| crystal | symmetry | case | functional | lattice contribution to the thermal conductivity [W m-1 K-1] | lattice thermal conductivity without isotope scattering [W m-1 K-1] | lattice thermal conductivity at a crystallite size of 100 nm [W m-1 K-1] | lattice thermal diffusivity [mm²/s] | CV [MJ/(m³ K)] | heat-capacity-weighted anharmonic phonon linewidth as a percentage of frequency |
|---|---|---|---|---|---|---|---|---|---|
| La1 O1 Sb1 Zn1 | P4/nmm, #129 | for T = 300 K | r²SCAN | 3.7 | 3.7 | 2.7 | 2.1 | 1.79 | 2.5 |